First-principles data

crystal  space group  theory  result
CdMn7O12  Im-3  r2SCAN  cell volume V 398.0 Å³; number of atoms in the cell 40
Cd3ZnSe3Te  Pm, monoclinic  r2SCAN  conventional cell volume 230.0 Å³; number of formula units Z 1